Calculated properties

α-CoI2 (#164) / BLYP (remark: it relaxed far from the starting structure; in its own antiferromagnetic order) / magnetic moment 0.00 μB/formula unit